Calculated properties

Q: What does r2SCAN+rVV10 give for hexagonal BiRb₃ in P6₃/mmc, hexagonal?
A: The shear modulus is 5.5 GPa, the modulus of elasticity is 14.2 GPa, the Poisson ratio (ν) is 0.28, the ρ is 3.84 g/cm^3, the B is 10.9 GPa and the universal anisotropy factor AU is 0.85.
Experimentally, BiRb3 (cubic, Fm-3m) has a density of 4.27 g/cm³ (X-ray density).

Task: estimate the DFT (r2SCAN) result for Sc4AuZnGa2 in R-3m.
Answer: shear modulus 45.6 GPa, modulus of elasticity 117 GPa, Poisson ratio (ν) 0.29, ρ 6.40 g/cm^3, B 91.6 GPa and universal anisotropy factor AU 1.3

Q: What does DFT (r2SCAN) give for RhNaK₂F₆ in Fm-3m, cubic?
A: The shear modulus is 27.8 GPa, the modulus of elasticity is 70.7 GPa, the Poisson ratio (ν) is 0.27, the ρ is 3.66 g/cm^3, the B is 52.0 GPa and the universal anisotropy factor AU is 1.0.
In the lab, it shows a density of 3.57 g/cm³ (elpasolite, powder).

Task: estimate the r2SCAN+U result for CaV5O7 in P21.
Answer: shear modulus 88 GPa and modulus of elasticity 227 GPa

Q: What does DFT (r2SCAN) give for NaMgAlAs2 in P2/m?
A: The shear modulus is 27 GPa and the modulus of elasticity is 67 GPa.

Task: estimate the DFT (r2SCAN) result for Zn₂Ir₃Sr in P6/mmm, hexagonal.
Answer: shear modulus 39.1 GPa, modulus of elasticity 109 GPa, Poisson ratio (ν) 0.39, ρ 12.6 g/cm^3, B 160 GPa and universal anisotropy factor AU 3.5

Q: What does DFT (r2SCAN) give for Pt₃Pd₂Rh in P4/mmm, tetragonal?
A: The shear modulus is 77.4 GPa, the modulus of elasticity is 209 GPa, the Poisson ratio (ν) is 0.35, the ρ is 16.7 g/cm^3, the B is 226 GPa and the universal anisotropy factor AU is 0.59.

Q: What does r2SCAN+rVV10 give for InMgF₅ in C2/c, monoclinic?
A: The shear modulus is 41 GPa and the modulus of elasticity is 108 GPa.

Q: What does DFT (r2SCAN) give for RhNiAs in P4/nmm, tetragonal?
A: The shear modulus is 71 GPa and the modulus of elasticity is 192 GPa.

Q: What does r2SCAN+rVV10 give for BiCuO2 in R-3m?
A: The shear modulus is 19 GPa and the modulus of elasticity is 54 GPa.

Q: What does r2SCAN+rVV10 give for AuPS₂ in Pm, monoclinic?
A: The shear modulus is 17.3 GPa, the modulus of elasticity is 43.9 GPa, the Poisson ratio (ν) is 0.27, the ρ is 5.53 g/cm^3, the B is 23.8 GPa and the universal anisotropy factor AU is 7.1.

Q: What does DFT (r2SCAN) give for Sc₂YP₃ in Immm, orthorhombic?
A: The shear modulus is 66.1 GPa, the modulus of elasticity is 162 GPa, the Poisson ratio (ν) is 0.22, the ρ is 3.72 g/cm^3, the B is 96.7 GPa and the universal anisotropy factor AU is 0.32.

Task: estimate the DFT (r2SCAN) result for LuBO3 in C2/c.
Answer: shear modulus 57 GPa and modulus of elasticity 149 GPa

Task: estimate the DFT (r2SCAN) result for PdCuZnAl in P4mm.
Answer: shear modulus 49.1 GPa, modulus of elasticity 133 GPa, Poisson ratio (ν) 0.35, ρ 8.13 g/cm^3, B 148 GPa and universal anisotropy factor AU 4.2

Q: What does DFT (r2SCAN) give for In₅Pd₂Zr₄ in P2/m, monoclinic?
A: The shear modulus is 49.2 GPa, the modulus of elasticity is 127 GPa, the Poisson ratio (ν) is 0.29, the ρ is 8.24 g/cm^3, the B is 97.6 GPa and the universal anisotropy factor AU is 0.31.

Q: What does DFT (r2SCAN) give for Zr₃GeO₈ in I-42m, tetragonal?
A: The shear modulus is 64.1 GPa, the modulus of elasticity is 175 GPa, the Poisson ratio (ν) is 0.37, the ρ is 5.97 g/cm^3, the B is 216 GPa and the universal anisotropy factor AU is 2.7.

Q: What does DFT (r2SCAN) give for Zn₃Pt₂Hf in P6/mmm, hexagonal?
A: The shear modulus is 65.7 GPa, the modulus of elasticity is 175 GPa, the Poisson ratio (ν) is 0.33, the ρ is 13.4 g/cm^3, the B is 172 GPa and the universal anisotropy factor AU is 0.26.

Task: estimate the r2SCAN+U result for Fe₄Li₅Si₆O₂₀ in P1, triclinic.
Answer: shear modulus 29 GPa and modulus of elasticity 78 GPa

Task: estimate the DFT (r2SCAN) result for Fe₂MnV₄ in Cmmm, orthorhombic.
Answer: shear modulus 87 GPa and modulus of elasticity 197 GPa

Task: estimate the DFT (r2SCAN) result for Ga₃AgLa₂ in P3m1, trigonal.
Answer: shear modulus 35.3 GPa, modulus of elasticity 89.7 GPa, Poisson ratio (ν) 0.27, ρ 6.85 g/cm^3, B 63.2 GPa and universal anisotropy factor AU 0.72

Q: What does DFT (r2SCAN) give for Ta₂La₂O₅Se₂ in I4/mmm, tetragonal?
A: The shear modulus is 54.1 GPa, the modulus of elasticity is 138 GPa, the Poisson ratio (ν) is 0.28, the ρ is 7.44 g/cm^3, the B is 96.6 GPa and the universal anisotropy factor AU is 1.0.

Task: estimate the DFT (r2SCAN) result for AlInAu₂Ca in P4/nmm, tetragonal.
Answer: shear modulus 19.8 GPa, modulus of elasticity 54.8 GPa, Poisson ratio (ν) 0.39, ρ 8.78 g/cm^3 and B 79.5 GPa

Task: estimate the r2SCAN+rVV10 result for ordered Ba₀.₈Ca₀.₂Te in R-3m, rhombohedral.
Answer: shear modulus 19.5 GPa, modulus of elasticity 49.0 GPa, Poisson ratio (ν) 0.26, ρ 5.00 g/cm^3, B 33.9 GPa and universal anisotropy factor AU 1.3

Q: What does DFT (r2SCAN) give for KSH in P21/m?
A: The shear modulus is 7 GPa and the modulus of elasticity is 19 GPa.

Q: What does DFT (r2SCAN) give for Ti4NbNi4P4 in I4/m?
A: The shear modulus is 110 GPa and the modulus of elasticity is 279 GPa.

Q: What does DFT (r2SCAN) give for Co₇Ge in C2/m, monoclinic?
A: The shear modulus is 83 GPa and the modulus of elasticity is 216 GPa.

Task: estimate the DFT (r2SCAN) result for MgZr4C3 in R-3m.
Answer: shear modulus 83.0 GPa, modulus of elasticity 203 GPa, Poisson ratio (ν) 0.23, ρ 5.50 g/cm^3, B 120 GPa and universal anisotropy factor AU 1.4

Q: What does DFT (r2SCAN) give for Pt₉RuCr₂ in P4/mmm, tetragonal?
A: The shear modulus is 88.7 GPa, the modulus of elasticity is 236 GPa, the Poisson ratio (ν) is 0.33, the ρ is 18.2 g/cm^3, the B is 234 GPa and the universal anisotropy factor AU is 0.25.

Q: What does DFT (r2SCAN) give for scandium polonide in R-3m, rhombohedral?
A: The shear modulus is 24 GPa and the modulus of elasticity is 63 GPa.

Task: estimate the DFT (r2SCAN) result for Pd₂NiCoAs₂ in Ibam, orthorhombic.
Answer: shear modulus 31.0 GPa, modulus of elasticity 87.5 GPa, Poisson ratio (ν) 0.41, ρ 9.57 g/cm^3, B 164 GPa and universal anisotropy factor AU 0.97

Q: What does DFT (r2SCAN) give for In₃ZnTi₄ in P4/mmm, tetragonal?
A: The shear modulus is 65.8 GPa, the modulus of elasticity is 163 GPa, the Poisson ratio (ν) is 0.24, the ρ is 6.87 g/cm^3, the B is 103 GPa and the universal anisotropy factor AU is 0.36.

Q: What does r2SCAN+rVV10 give for CrP₂S₇ in C2, monoclinic?
A: The shear modulus is 8.9 GPa, the modulus of elasticity is 23.4 GPa, the Poisson ratio (ν) is 0.31, the ρ is 2.31 g/cm^3, the B is 16.5 GPa and the universal anisotropy factor AU is 4.9.